DFT (r2SCAN) run on Ag1 O3 Pd1 (Cmmm) finished: mean Bader basin volume (Ag) = 15.2 Å³, mean Bader basin volume (Pd) = 11.4 Å³, mean Bader basin volume (O) = 10.7 Å³
r²SCAN+rVV10 run on Sr3In2O5Br2 (I4/mmm) finished: mean Bader basin volume (Sr) = 17.8 Å³, mean Bader basin volume (In) = 11.6 Å³, mean Bader basin volume (O) = 14.8 Å³, mean Bader basin volume (Br) = 33.6 Å³
DFT (r2SCAN) run on Sn4 Th5 (P63/mcm) finished: mean Bader basin volume (Th) = 27.4 Å³, mean Bader basin volume (Sn) = 33.1 Å³
DFT (r2SCAN) run on Sc2MgCrC (P4/mmm) finished: mean Bader basin volume (Sc) = 13.2 Å³, mean Bader basin volume (Mg) = 13.5 Å³, mean Bader basin volume (Cr) = 24.9 Å³, mean Bader basin volume (C) = 16.3 Å³
DFT (r2SCAN) run on CsRb2OsO4 (I-4m2) finished: mean Bader basin volume (Cs) = 31.8 Å³, mean Bader basin volume (Rb) = 26.0 Å³, mean Bader basin volume (Os) = 20.5 Å³, mean Bader basin volume (O) = 16.3 Å³
DFT (r2SCAN) run on Si1 Ti3 (I4/mmm) finished: mean Bader basin volume (Ti) = 13.2 Å³, mean Bader basin volume (Si) = 23.0 Å³
DFT (r2SCAN) run on Mg5 Ti1 Zn6 (Cmmm) finished: mean Bader basin volume (Mg) = 6.3 Å³, mean Bader basin volume (Ti) = 12.7 Å³, mean Bader basin volume (Zn) = 26.3 Å³
DFT (r2SCAN) run on Ga1 Rh2 Y1 (P4/mmm) finished: mean Bader basin volume (Y) = 12.6 Å³, mean Bader basin volume (Rh) = 19.2 Å³, mean Bader basin volume (Ga) = 14.6 Å³
r²SCAN+rVV10 run on Hg5 N4 (C2/m) finished: mean Bader basin volume (Hg) = 34.2 Å³, mean Bader basin volume (N) = 17.4 Å³
DFT (r2SCAN) run on Ag1 Al1 Li2 (F-43m) finished: mean Bader basin volume (Li) = 3.6 Å³, mean Bader basin volume (Ag) = 33.8 Å³, mean Bader basin volume (Al) = 20.7 Å³
r²SCAN+rVV10 run on C12H28N12O2 (P-1) finished: mean Bader basin volume (C) = 7.8 Å³, mean Bader basin volume (H) = 5.5 Å³, mean Bader basin volume (O) = 15.7 Å³, mean Bader basin volume (N) = 12.7 Å³
DFT (r2SCAN) run on Al1 Cr2 S6 Sc1 (R3) finished: mean Bader basin volume (Sc) = 9.9 Å³, mean Bader basin volume (Al) = 4.6 Å³, mean Bader basin volume (Cr) = 9.9 Å³, mean Bader basin volume (S) = 24.5 Å³
r²SCAN+U run on Ca2Ni2O5 (Pbam) finished: mean Bader basin volume (Ca) = 11.2 Å³, mean Bader basin volume (Ni) = 8.5 Å³, mean Bader basin volume (O) = 12.1 Å³
r²SCAN+rVV10 run on C12H15NO4 (P-1) finished: mean Bader basin volume (C) = 8.5 Å³, mean Bader basin volume (H) = 6.4 Å³, mean Bader basin volume (O) = 15.3 Å³, mean Bader basin volume (N) = 7.0 Å³
DFT (r2SCAN) run on Sc13Ni2 (P-1) finished: mean Bader basin volume (Sc) = 20.7 Å³, mean Bader basin volume (Ni) = 34.1 Å³
DFT (r2SCAN) run on Au1 Ni1 Sr2 (Amm2) finished: mean Bader basin volume (Sr) = 21.9 Å³, mean Bader basin volume (Ni) = 30.1 Å³, mean Bader basin volume (Au) = 36.8 Å³
DFT (r2SCAN) run on Sr3Ag2Zn2 (C2/m) finished: mean Bader basin volume (Sr) = 23.0 Å³, mean Bader basin volume (Ag) = 40.0 Å³, mean Bader basin volume (Zn) = 28.0 Å³
DFT (r2SCAN) run on In1 Pt1 Te1 (Pca21) finished: mean Bader basin volume (Pt) = 23.9 Å³, mean Bader basin volume (In) = 20.2 Å³, mean Bader basin volume (Te) = 26.6 Å³
DFT (r2SCAN) run on Ag5 Al7 Y1 (Imm2) finished: mean Bader basin volume (Y) = 17.0 Å³, mean Bader basin volume (Ag) = 22.2 Å³, mean Bader basin volume (Al) = 14.2 Å³
DFT (r2SCAN) run on Cr1 Fe1 P1 (Pnma) finished: mean Bader basin volume (Cr) = 9.8 Å³, mean Bader basin volume (Fe) = 10.3 Å³, mean Bader basin volume (P) = 14.3 Å³
DFT (r2SCAN) run on CeFeH5 (Immm) finished: mean Bader basin volume (Ce) = 17.7 Å³, mean Bader basin volume (Fe) = 11.1 Å³, mean Bader basin volume (H) = 5.8 Å³
r²SCAN+U run on TlMgNpCl6 (P-31c) finished: mean Bader basin volume (Tl) = 34.4 Å³, mean Bader basin volume (Mg) = 5.6 Å³, mean Bader basin volume (Np) = 21.7 Å³, mean Bader basin volume (Cl) = 34.9 Å³
DFT (r2SCAN) run on Ir1 Ni2 Pt1 Rh4 (P4/mmm) finished: mean Bader basin volume (Ni) = 10.1 Å³, mean Bader basin volume (Rh) = 13.7 Å³, mean Bader basin volume (Ir) = 15.4 Å³, mean Bader basin volume (Pt) = 16.3 Å³
r²SCAN+rVV10 run on Bi1 Fr1 Hg1 Te3 (Cmcm) finished: mean Bader basin volume (Fr) = 43.4 Å³, mean Bader basin volume (Bi) = 25.9 Å³, mean Bader basin volume (Hg) = 26.8 Å³, mean Bader basin volume (Te) = 44.2 Å³